[r2SCAN meta-GGA] trigonal CsCdCoH6 [P312, No. 149] (remark: doubtful): electron effective mass m* = 1.16 m0
[r2SCAN+rVV10] zinc-blende gallium antimonide, 121Sb Mössbauer spectrum: Sb Mössbauer shift δ (w.r.t. InSb) = 0.76 mm/s, Sb Mössbauer quadrupole coupling constant e²qQ = 0.00 mm/s